Compound; Space group; Theory; Remark; net magnetisation [μB per formula unit]
Ti₃SiB₄; P6̄m2; DFT (PBEsol); -; 0.00
TaCo₂; I4/mmm; DFT (r2SCAN); other calculations of this phase find no net moment; 2.9
MnNi₄Pt₅; Pmmm; DFT (r2SCAN); -; 0.68
VMo3S2Se6; P3m1; MS-PBEl; another spin order may be lower; 0.99
PrScGe; I4/mmm; DFT (PBE); 4f moments left out; 0.77
CoPt₃; Pm3̄m; r2SCAN+SOC; doubtful: the run may have ended in a false, metastable or unconverged electronic or spin state; 3.26
TlAs4O6I; P6/mmm; r2SCAN+rVV10; -; 0.00
CsKC₁₄Bi₆; P6; r2SCAN+rVV10; -; 0.00